Computed values

Ca3In2Si4 (C2/m, no. 12) by r²SCAN -> unscreened Drude plasma frequency ħω_p 2.12 eV, lowest of the three principal unscreened plasma energies 1.19 eV, first (lowest) plasmon energy 13.22 eV, α_s (opaque sample) 50 %, luminous transmittance T_lum for a 10 nm thin film 22 %, hyperbolic window width 0.00 eV
KHBr3 (P21/c, no. 14) by r2SCAN+rVV10 -> ΔE_hull 64 meV/atom, E_coh 2.40 eV/atom, density 3.19 g/cm3
BiSb3S4Te2 (Cm, no. 8), +2% axial strain in the [010] direction by r2SCAN+D3(BJ) -> min. optical phonon freq. at Γ (imag. as negative) -49.53 cm-1
NiAs on β-Ga2O3(010) by r²SCAN -> interfacial energy σ 1.68 J/m²
Cu2Cd3Cl8 (C2/m) by HSE -> calculated direct gap E_g^dir 3.25 eV
Sr2SiSe2S2 (P21/m), electrons by HSE06+SOC -> (S²σ/τ)_max at T = 300 K 5.3 ×10¹⁰ W/(m K² s), (S²σ/τ)_max at T = 600 K 19 ×10¹⁰ W/(m K² s), (S²σ/τ)_max at T = 900 K 36 ×10¹⁰ W/(m K² s)
AgSbSe2 (C2/c) by r2SCAN+rVV10 -> VBM-referenced center of mass of the occupied Se 4p partial DOS -3.04 eV
Ag2PtF8 (C2/m, no. 12) by HSE -> calculated band gap E_g 1.96 eV
Cr3Ta8O24 (P2/m), temperature: 300 by r2SCAN+U (remark: without scattering by electrons or spins; metallic, and in good metals electrons carry most of the heat; the lattice part leaves out scattering by electrons, so may be too high) -> phonon thermal conductivity κ_ph in the direction where it is highest, from the Boltzmann equation with r2SCAN+U at 300 K 6.85 W/(m K), average lattice thermal conductivity of the isotopically pure crystal at 300 K (BTE, r2SCAN+U) 6.18 W/(m K), lattice thermal conductivity along the a axis at 300 K from the Boltzmann transport equation with r2SCAN+U 5.62 W/(m K), κ_lat,b (300 K, BTE, r²SCAN+U) 6.85 W/(m K), phonon thermal conductivity in the c direction at 300 K from the BTE with r2SCAN+U force constants 6.06 W/(m K)
Hf2C (P-3m1, no. 164) by LAK -> calculated band gap E_g 0.00 eV
PdPt7Bi2As2 (I4/mmm) by r²SCAN -> modulus of the arsenic nuclear quadrupole coupling e²Qq/h 68.5 MHz, highest pure quadrupole resonance frequency of arsenic 34.2 MHz
PtNiCu2 (I-4m2, no. 119) by HSE (remark: doubtful: it includes the strain energy of another functional's geometry) -> ΔE relative to P4/mmm 18.20 meV/atom